MACE-MPA-0 (machine-learned potential) gives tetragonal VCrIr₆ (P4/mmm) an E_f of -0.3 eV/atom.

r2SCAN+rVV10 gives C12H11N5O2S (Pc) an E_f of 0.0 eV/atom.

PBEsol predicts that orthorhombic Sn₅PbS₂Se₂Te₂ (Amm2) has an E_f of -0.4 eV/atom.

B3LYP predicts that vacancy-ordered double perovskite Rb₂SnBr₆ (Fm-3m) has an E_f of -1.3 eV/atom.